| Crystal | Space group | Case | Functional | Result |
|---|---|---|---|---|
| AlScGe₂ | #123 | - | DFT-r2SCAN | quadrupole coupling size (Ge) 48.5 MHz; highest NQR line (Ge) 7.77 MHz |
| ZnBe3Se4 | P-43m | (310) surface, ending in Be (out of Be2Se2) over Se (out of ZnBeSe2), Be2Se (out of Be2Se2), BeSe2 (out of ZnBeSe2) and Be2Se2, from the bulk band edges | DFT-HSE06 | surface electron affinity 3.0 eV |